DFT results

r²SCAN run on LaCo₂Al₉ (I4₁/amd) finished: states at the Fermi level = 0.46 per eV per atom
r2SCAN+rVV10 run on In₅SnBi₂ (Pbam) finished: states at the Fermi level = 0.44 per eV per atom
r²SCAN run on Mn₃Co₄Sb (I4/mmm) finished: states at the Fermi level = 0.40 per eV per atom
r²SCAN run on V₄FeNi₁₅ (P4/mmm) finished: states at the Fermi level = 0.86 per eV per atom